First-principles data

formula  space group  functional  result
orthorhombic CsLu2Cu3Se5  Cmcm, #63  r2SCAN+rVV10  cell volume V (44 atoms) 994.4 Å³; volume per atom 22.60 Å³
monoclinic HfSnF6  C2/m, #12  r2SCAN meta-GGA  cell volume V (Z = 2) 328.3 Å³
monoclinic CaPbHg3Cl12  C2, #5  HSE06+D3  cell volume 951.0 Å³; number of atoms in the cell 34
orthorhombic GdAl4  Imma, #74  r2SCAN meta-GGA  conventional cell volume (20 atoms) 380.4 Å³; volume per atom 19.02 Å³
cubic KMoO3  Pm-3m, #221  r2SCAN+rVV10  cell volume 59.70 Å³; number of formula units Z 1
cubic Co2TiSi  Fm-3m, #225  BEEF-vdW  unit cell volume 191.2 Å³; number of formula units Z 4
cubic Cu7Ga  Fm-3m, #225  PET-OMat-S (machine-learned potential)  conventional cell volume (Z = 4) 389.8 Å³
rhombohedral CuAgV2O6  R3, #146  PBEsol+U  unit-cell volume (hexagonal axes) 327.5 Å³; number of atoms in the cell 30
monoclinic LaPtAu  C2/m, #12  r2SCAN meta-GGA  volume of the unit cell 274.4 Å³; number of atoms in the cell 12
triclinic CsW2(NO2)F14  P-1, #2  r2SCAN+rVV10  cell volume (Z = 1) 285.4 Å³; volume per atom 14.27 Å³
LiBaPO4  P63  r2SCAN meta-GGA  volume of the conventional unit cell 197.1 Å³; number of formula units Z 2; volume per atom 14.08 Å³
rhombohedral CuCNTe  R3m, #160  DFT (PBEsol)  conventional cell volume (hexagonal axes) 273.9 Å³; number of atoms in the cell 12